Simulation summary

LuZnPO in R3̄m by r2SCAN → constant-volume heat capacity (Cv, 50 K) 22.4 J/(mol K), constant-volume heat capacity (Cv, 100 K) 48.0 J/(mol K), constant-volume heat capacity (Cv, 200 K) 76.0 J/(mol K), constant-volume heat capacity (Cv, 298 K) 87.2 J/(mol K), constant-volume heat capacity (Cv, 600 K) 96.4 J/(mol K), constant-volume heat capacity (Cv, 1000 K) 98.4 J/(mol K)
CuU3O10 in P-1 by r2SCAN → constant-volume heat capacity (Cv, 50 K) 57 J/(mol K), constant-volume heat capacity (Cv, 100 K) 140 J/(mol K), constant-volume heat capacity (Cv, 200 K) 235 J/(mol K), constant-volume heat capacity (Cv, 298 K) 280 J/(mol K), constant-volume heat capacity (Cv, 600 K) 326 J/(mol K), constant-volume heat capacity (Cv, 1000 K) 340 J/(mol K)
LuCoGa5 in P4/mmm by r2SCAN → constant-volume heat capacity (Cv, 50 K) 54.6 J/(mol K), constant-volume heat capacity (Cv, 100 K) 116.9 J/(mol K), constant-volume heat capacity (Cv, 200 K) 156.1 J/(mol K), constant-volume heat capacity (Cv, 298 K) 165.9 J/(mol K), constant-volume heat capacity (Cv, 600 K) 172.2 J/(mol K), constant-volume heat capacity (Cv, 1000 K) 173.6 J/(mol K)
Ca2MnWO6 in R3 by r²SCAN+U → constant-volume heat capacity (Cv, 50 K) 30 J/(mol K), constant-volume heat capacity (Cv, 100 K) 85 J/(mol K), constant-volume heat capacity (Cv, 200 K) 160 J/(mol K), constant-volume heat capacity (Cv, 298 K) 197 J/(mol K), constant-volume heat capacity (Cv, 600 K) 233 J/(mol K), constant-volume heat capacity (Cv, 1000 K) 243 J/(mol K)